Simulation summary

O₉Sr₃Ta₂Zn in P-3m1, no. 164 by r2SCAN (remark: has imaginary modes; without LO-TO splitting) => ω_max(Γ) 875 cm⁻¹
ILiMgTe in P3m1, no. 156 by PET-OMAD-S (machine-learned potential) (remark: without LO-TO splitting) => ω_max(Γ) 288 cm⁻¹
double perovskite O₆RuSr₂Tb by r2SCAN (remark: without LO-TO splitting) => ω_max(Γ) 758 cm⁻¹
InNbO3 in R3m by r2SCAN (remark: without LO-TO splitting) => ω_max(Γ) 606 cm⁻¹
BaRu2Sb2 in I4/mmm by r2SCAN (remark: without LO-TO splitting) => ω_max(Γ) 243 cm⁻¹
Rh₄W in I4/mmm, no. 139 by HSE06 (remark: without LO-TO splitting) => ω_max(Γ) 253 cm⁻¹
CuSbSe₃Sn in P2₁/m, no. 11 by r²SCAN+rVV10 (remark: has imaginary modes; without LO-TO splitting) => ω_max(Γ) 183 cm⁻¹
I₄RbSTa in C2, no. 5 by PET-OMat-S+D3(BJ) (machine-learned potential) (remark: without LO-TO splitting) => ω_max(Γ) 452 cm⁻¹
Al₆As₄PSb in P3m1, no. 156 by GFN1-xTB (tight binding) (remark: without LO-TO splitting) => ω_max(Γ) 412 cm⁻¹
Ba₂BiI in R-3m, no. 166 by PET-OMAD-S (machine-learned potential) (remark: without LO-TO splitting) => ω_max(Γ) 95 cm⁻¹
BeMgP₄Pb₂ in I-4, no. 82 by PET-OMat-S (machine-learned potential) (remark: without LO-TO splitting) => ω_max(Γ) 533 cm⁻¹
LiMoNaS₄ in I-4, no. 82 by PBEsol (remark: without LO-TO splitting) => ω_max(Γ) 475 cm⁻¹
F₆SnTl₂ in P-3m1, no. 164 by r2SCAN (remark: without LO-TO splitting) => ω_max(Γ) 555 cm⁻¹
CaGePPd₂ in I4mm, no. 107 by MACE-MPA-0 (machine-learned potential) (remark: without LO-TO splitting) => ω_max(Γ) 262 cm⁻¹
SSe₂Sn₄Te in P4mm, no. 99 by PET-MAD-S 1.6 (machine-learned potential) (remark: without LO-TO splitting) => ω_max(Γ) 223 cm⁻¹
InIrMgTi in F-43m, no. 216 by LDA (remark: without LO-TO splitting) => ω_max(Γ) 315 cm⁻¹